Simulation summary

formula & space group & method & mean linear thermal expansivity at 300 K calculated with a machine-learned force field (MLFF) [ppm/K] & average linear CTE (300–1000 K, MLIP) [ppm/K] & Grüneisen parameter γ at 300 K (MLIP) & α$_V$ K$_T$ (300 K, ML potential) [MPa/K] & α$_a$(300 K) from a machine-learned interatomic potential [ppm/K] & α$_b$ (300 K, MLIP) [ppm/K] \\
\hline
Gd$_3$Co$_8$ & Im-3m & a learned potential, quasi-harmonic to first order, on a structure that the potential relaxed and DFT didn't & 10.9 & 11.3 & 1.41 & 3.61 & 10.9 & 10.9 \\